DFT results

Co1 O4 V1 in Cmcm, No. 63 was studied in r2SCAN+U, where its formation energy from the elements equals -1.8 eV per atom.
ZnAlSbS in R3m was studied in PET-OMat-S (machine-learned potential), where its formation energy from the elements equals -0.4 eV per atom.